Computed values

| crystal | space group | system | method | least direct gap by G0W0 from HSE06 [eV] | excess of the least direct gap over the band gap by G0W0 from HSE06 [eV] |
|---|---|---|---|---|---|
| GeSiH2 | P213 | start: HSE06 | G0W0 from HSE06 | 4.43 | 0.07 |